Simulation summary

r²SCAN predicts that MoNiP2 (space group P63/mmc) has a mean on-site interatomic force constant (IFC) for Mo of 297 N/m, a mean on-site interatomic force constant (IFC) for Ni of 143 N/m and a mean on-site interatomic force constant (IFC) for P of 214 N/m. r²SCAN predicts that cubic thulium dihydride (TmH2) (space group Fm-3m) has a mean on-site interatomic force constant (IFC) for Tm of 154 N/m and a mean on-site interatomic force constant (IFC) for H of 69 N/m. r²SCAN+rVV10 predicts that chalcopyrite copper indium ditelluride has a mean on-site interatomic force constant (IFC) for Cu of 66 N/m, a mean on-site interatomic force constant (IFC) for In of 113 N/m and a mean on-site interatomic force constant (IFC) for Te of 122 N/m. r²SCAN gives orthorhombic Li3Sr2TaN4 (space group Pnnm) a mean on-site interatomic force constant (IFC) for Li of 75 N/m, a mean on-site interatomic force constant (IFC) for Sr of 109 N/m, a mean on-site interatomic force constant (IFC) for Ta of 645 N/m and a mean on-site interatomic force constant (IFC) for N of 195 N/m. r²SCAN gives orthorhombic Er3Ag3Ga8 (space group Immm) a mean on-site interatomic force constant (IFC) for Er of 86 N/m, a mean on-site interatomic force constant (IFC) for Ag of 83 N/m and a mean on-site interatomic force constant (IFC) for Ga of 106 N/m. r²SCAN predicts that zircon-type tantalum orthoborate has a mean on-site interatomic force constant (IFC) for Ta of 572 N/m, a mean on-site interatomic force constant (IFC) for B of 450 N/m and a mean on-site interatomic force constant (IFC) for O of 353 N/m. r²SCAN+rVV10 gives tetragonal LaCuSb2 (space group P4/nmm) a mean on-site interatomic force constant (IFC) for La of 104 N/m, a mean on-site interatomic force constant (IFC) for Cu of 57 N/m and a mean on-site interatomic force constant (IFC) for Sb of 99 N/m. r²SCAN gives orthorhombic Sc2Si3 (space group Fdd2) a mean on-site interatomic force constant (IFC) for Sc of 135 N/m and a mean on-site interatomic force constant (IFC) for Si of 123 N/m.